{"formula": "ordered Ba₀.₇₅Sr₀.₂₅CuO₂", "sg": "Cm", "xc": "GGA-PBEsol", "unit cell volume (32 atoms) [Å³]": 499.9}
{"formula": "chalcopyrite silver aluminium sulfide", "xc": "SOGGA", "cell volume V [Å³]": 327.2, "number of atoms in the cell": 16}
{"formula": "MnNiAl₂", "sg": "P4/mmm", "xc": "r²SCAN", "unit cell volume (4 atoms) [Å³]": 50.72}
{"formula": "Ag₇Se₃S", "sg": "Cm", "xc": "r²SCAN", "cell volume [Å³]": 484.9, "number of formula units Z": 2}